| crystal | space group | functional | result |
|---|---|---|---|
| monoclinic CsKCd$_2$As$_2$ | C2/m, #12 | HISS | unit-cell volume 390.3 Å³; number of formula units Z 2; volume per atom 32.52 Å³ |
| Nb2VGa2 | P4/mbm | r²SCAN | unit-cell volume 159.8 Å³; number of atoms in the cell 10 |
| orthorhombic TiVB | Cmcm, #63 | r²SCAN | unit-cell volume 142.6 Å³; number of atoms in the cell 12 |
| cubic NdIr$_2$ | Fd$\bar{3}$m, #227 | LDA | unit-cell volume 429.8 Å³; number of atoms in the cell 24 |
| Hf2NCl2 | R-3m | rev-vdW-DF2 | unit-cell volume (hexagonal axes, Z = 3) 260.7 Å³ |
| triclinic Re$_2$O$_4$Cl$_5$ | P1, #1 | r2SCAN+rVV10 | unit-cell volume (Z = 1) 238.1 Å³ |
| rhombohedral InAlO$_3$ | R$\bar{3}$c, #167 | vdW-DF-cx | unit-cell volume (hexagonal axes, 30 atoms) 303.5 Å³ |
| orthorhombic Ta$_3$V$_2$Pd | Cmmm, #65 | GGA-PBEsol | unit-cell volume (Z = 2) 186.7 Å³; volume per atom 15.55 Å³ |